Calculated properties

We ran HSEsol on CsCl-type TlBr (Pm3̄m, No. 221) and found that its maximum phonon frequency at Γ with the non-analytical term correction is 111 cm^-1 and its νLO(Γ) is 111 cm^-1. Measurements on TlBr (Pm-3m) find a zone-centre LO phonon of 101 cm⁻¹ (infrared reflectivity oscillator fit).